First-principles data

## Ta3Mo5 (P4/mmm, tetragonal)
HSE12s results
cell volume V (8 atoms): 129.6 Å³

## bismuth antimonide (P21/m, monoclinic)
PET-OMat-S (machine-learned potential) results
volume of the conventional unit cell (Z = 2): 139.4 Å³

## HfCu3S4 (I-42m, tetragonal)
vdW-DF3-opt2 results
unit cell volume (Z = 2): 305.9 Å³

## YAl2InN4 (P2/m, monoclinic)
DFT (PBE) results
conventional cell volume (Z = 1): 89.70 Å³

## TiFeCo2P2 (I-42d, tetragonal)
r2SCAN meta-GGA results
cell volume: 312.2 Å³
number of formula units Z: 4
volume per atom: 13.01 Å³

## Si4Ge3C (P-43m, cubic)
GFN1-xTB (tight binding) results
cell volume V: 155.9 Å³
number of formula units Z: 1

## Al6P5As (P3m1, trigonal)
DFT (PBE) results
unit cell volume (12 atoms): 255.4 Å³
volume per atom: 21.29 Å³

## LaB6 (Pm-3m)
r2SCAN meta-GGA results
unit cell volume (Z = 1): 71.61 Å³

## Cu2BiMn3O8 (P31c, trigonal)
PBE+U results
unit cell volume: 346.9 Å³
number of formula units Z: 2

## strontium niobium oxynitride (I4cm, tetragonal)
r2SCAN meta-GGA results
cell volume V (20 atoms): 268.4 Å³

## Ta6SnSb (Pm-3, cubic)
DFT (PBEsol) results
volume of the conventional unit cell: 144.9 Å³
number of atoms in the cell: 8

## SnGe3 (Imm2, orthorhombic)
PET-OMat-S (machine-learned potential) results
volume of the conventional unit cell: 432.6 Å³
number of formula units Z: 4
volume per atom: 27.04 Å³